Calculated properties

## Na2CdBr2Cl2 (space group Cmmm)
r²SCAN+rVV10 results
electron effective mass for density of states calculations: 0.38 m_0
CB effective density of states at 300 K: 6e+18 cm^-3
energy separation to the next conduction band: 2.36 eV
mh*: 1.2 m_0
hole density-of-states effective mass: 4.0 m_0
hole effective density of states (Nv) at 300 K: 2e+20 cm^-3

## Nb3B4 (space group Immm)
r2SCAN meta-GGA results
electrical resistivity due to phonon scattering at 300 K along the least resistive direction: 8.02 μΩ cm